Calculated properties

[r2SCAN] WAl2 (Cmcm): elastic constant C44 = 138 GPa, elastic constant C55 = 192 GPa, elastic constant C66 = 122 GPa
[r2SCAN] aluminate sodalite Sr4Al6WO16 (I-43m): elastic constant C11 = 124 GPa, elastic constant C12 = 66.5 GPa, elastic constant C44 = 61.3 GPa
[r²SCAN+U] β-VO(SO4) (Pnma): elastic constant C44 = 26.6 GPa, elastic constant C55 = 61.1 GPa, elastic constant C66 = 38.6 GPa
[r2SCAN] Ta2Nb3W2 (C2/m): elastic constant C11 = 282 GPa, elastic constant C12 = 199 GPa, elastic constant C13 = 165 GPa, elastic constant C22 = 286 GPa, elastic constant C23 = 176 GPa, elastic constant C33 = 298 GPa